Computed values

Compound & Space group & Functional & r2SCAN Sommerfeld coefficient [mJ/(mol K²)] \\
\hline
tetragonal Sm-Ag-Bi compound SmAgBi$_{2}$ & P4/nmm & r2SCAN with the coupling to phonons & 3.99 \\
hexagonal Ba-Ca-Bi compound BaCa$_{2}$Bi$_{3}$ & P$\bar{6}$2m & r2SCAN with the coupling to phonons & 3.36 \\
orthorhombic yttrium scandium oxide (YSc$_{2}$O$_{4}$) & Cmcm & r2SCAN with the coupling to phonons & 3.23 \\